Calculated properties

r2SCAN run on Sr5MgN2Sb2 (No. 139) finished: average electron effective mass = 0.13 m₀
r2SCAN run on In7Te10 (R32) finished: average electron effective mass = 0.19 m₀
r2SCAN run on Rb2Ni3Se4 (No. 70) finished: average electron effective mass = 1.20 m₀
PBEsol run on PbBiSe2F (No. 129) finished: average electron effective mass = 0.19 m₀
r²SCAN+rVV10 run on Mg(HSeO3)2·4H2O (C2/c) finished: average electron effective mass = 3.80 m₀
r²SCAN+rVV10 run on SrCaHgP2 (No. 36) finished: average electron effective mass = 0.22 m₀
r2SCAN run on CsBiBrF3 (No. 12) finished: average electron effective mass = 1.30 m₀
r²SCAN+rVV10 run on C24H32N6NiO12 (P-1) finished: average electron effective mass = 13.00 m₀
HSE06+D3(BJ) run on C4H5N2O3P (No. 14), P = 1 GPa finished: average electron effective mass = 2.35 m₀
HSE06 run on EuLiSF (No. 129) finished: average electron effective mass = 0.53 m₀
r²SCAN+rVV10 run on C4H4ON2S (No. 2) finished: average electron effective mass = 2.40 m₀
r2SCAN run on KLiMgS2 (No. 119) finished: average electron effective mass = 0.33 m₀